trigonal SnRh$_{3}$Sc$_{2}$ in P$\bar{3}$m1 / DFT-r2SCAN / energy above the ground-state hull: 15 meV atom⁻¹ / crystal binding energy relative to isolated atoms: 5.58 eV per atom / total DOS at the Fermi energy: 0.72 per eV per atom / band value of the electronic specific heat coefficient: 10.14 mJ/(mol K²) / crystal density: 8.71 g/cm^3 / heat of formation with spin-orbit effects included: -0.967 eV per atom
Sc5Ga2Te in I4/mcm / DFT-r2SCAN / energy above the ground-state hull: 28 meV atom⁻¹ / crystal binding energy relative to isolated atoms: 4.25 eV per atom / total DOS at the Fermi energy: 0.72 per eV per atom / band value of the electronic specific heat coefficient: 13.60 mJ/(mol K²) / crystal density: 4.75 g/cm^3 / heat of formation with spin-orbit effects included: -0.732 eV per atom
orthorhombic Zn$_{5}$AuCu in Imma / DFT-r2SCAN / energy above the ground-state hull: 50 meV atom⁻¹ / crystal binding energy relative to isolated atoms: 2.20 eV per atom / total DOS at the Fermi energy: 0.21 per eV per atom / band value of the electronic specific heat coefficient: 3.50 mJ/(mol K²) / crystal density: 9.36 g/cm^3 / heat of formation with spin-orbit effects included: -0.108 eV per atom
LiIrMo3O8 in P63mc / r2SCAN+U, harmonic / high-to-low edge ratio of the lowest vibrational band gap in r2SCAN with a Hubbard U correction (1 if no gap exists): 1.17 / zero-point vibrational energy (ZPVE) calculated with r2SCAN+U: 78.7 meV atom⁻¹ / r2SCAN+U vibrational entropy S$_{vib}$ at 298 K: 190 J/(mol K)
Pd3CoPtNi7 in Pmm2, on the lattice of Fe3CoPtNi7 / PBEsol+DMFT / γ$_{el}$: 203.6 mJ/(mol K²)
monoclinic TiCsI$_{3}$ in C2/c / r2SCAN+U+rVV10 / lattice vibrational entropy at 50 K: 68.5 J/(mol K) / lattice vibrational entropy at 100 K: 134.5 J/(mol K) / lattice vibrational entropy at 200 K: 213.5 J/(mol K) / lattice vibrational entropy at 298 K: 262.0 J/(mol K) / lattice vibrational entropy at 600 K: 348.0 J/(mol K) / lattice vibrational entropy at 1000 K: 411.5 J/(mol K)
orthorhombic Al$_{2}$LaN$_{3}$ in Cmc2$_{1}$ / r2SCAN, harmonic / ratio of the frequencies just above and just below the lowest phonon gap in r2SCAN (1 for a gapless spectrum): 1.08 / ZPVE (r²SCAN): 79.0 meV atom⁻¹ / r2SCAN vibrational entropy at 298 K: 100.2 J/(mol K)
rhombohedral Co$_{3}$Nb in R$\bar{3}$m, (0001) face, film thickness 8.2 Å / PBEsol+DMFT / γ$_{el}$: 28.836 mJ/(mol K²)
TiPdGe in Pnma / DFT-r2SCAN / energy above the ground-state hull: 0.0 meV atom⁻¹ / crystal binding energy relative to isolated atoms: 4.96 eV per atom / total DOS at the Fermi energy: 0.11 per eV per atom / band value of the electronic specific heat coefficient: 0.81 mJ/(mol K²) / crystal density: 8.12 g/cm^3
rhombohedral GdKS$_{2}$ in R$\bar{3}$m / r2SCAN+rVV10 / constant-volume heat capacity at 50 K: 27.6 J/(mol K) / constant-volume heat capacity at 100 K: 62.4 J/(mol K) / constant-volume heat capacity at 200 K: 87.2 J/(mol K) / constant-volume heat capacity at 298 K: 93.6 J/(mol K) / constant-volume heat capacity at 600 K: 98.4 J/(mol K) / constant-volume heat capacity at 1000 K: 99.2 J/(mol K)
ortho-II YBCO6.5 (Ba4Y2Cu6O13) / DFT-r2SCAN / density at 300 K: 6.18 g/cm^3 / static bulk modulus B$_{0}$: 101 GPa / bulk modulus at 0 K: 98 GPa / bulk modulus at 300 K: 92 GPa / C$_{p}$(300 K): 548 J/(mol K) / mass-specific heat capacity at 300 K: 0.416 J g⁻¹ K⁻¹
ScZrIr6 in P4/mmm / DFT-r2SCAN / energy above the ground-state hull: 9 meV atom⁻¹ / crystal binding energy relative to isolated atoms: 7.28 eV per atom / total DOS at the Fermi energy: 1.00 per eV per atom / band value of the electronic specific heat coefficient: 18.88 mJ/(mol K²) / crystal density: 17.54 g/cm^3 / heat of formation with spin-orbit effects included: -0.715 eV per atom
tetragonal Ir$_{2}$CoMn in I$\bar{4}$m2 / DFT-r2SCAN / energy above the ground-state hull: 119 meV atom⁻¹ / crystal binding energy relative to isolated atoms: 5.68 eV per atom / total DOS at the Fermi energy: 0.98 per eV per atom / band value of the electronic specific heat coefficient: 9.20 mJ/(mol K²) / crystal density: 15.69 g/cm^3 / heat of formation with spin-orbit effects included: -0.134 eV per atom
orthorhombic GaNiYGe$_{2}$ in Cmmm / DFT-r2SCAN / energy above the ground-state hull: 20 meV atom⁻¹ / crystal binding energy relative to isolated atoms: 4.48 eV per atom / total DOS at the Fermi energy: 0.40 per eV per atom / band value of the electronic specific heat coefficient: 4.75 mJ/(mol K²) / crystal density: 6.70 g/cm^3
TiNbAl2 in P4/mmm / PET-OMAD-S (machine-learned potential) / lowest zone-center optical phonon frequency (negative if imaginary): 231.5 cm^-1 / average linear thermal expansion coefficient at 300 K: 6.857 10⁻⁶/K / Grüneisen coefficient at a temperature of 300 K: 1.046 / constant-pressure heat capacity at 300 K: 90.52 J/(mol K) / S(298.15 K): 102.24 J/(mol K)
Au2Al in Pnma / DFT-r2SCAN / energy above the ground-state hull: 54 meV atom⁻¹ / crystal binding energy relative to isolated atoms: 3.75 eV per atom / total DOS at the Fermi energy: 0.21 per eV per atom / band value of the electronic specific heat coefficient: 1.47 mJ/(mol K²) / crystal density: 14.01 g/cm^3 / heat of formation with spin-orbit effects included: -0.284 eV per atom [expt.: Au2Al (γ): formation enthalpy = -104.7 kJ/mol, or -0.3617 eV/atom]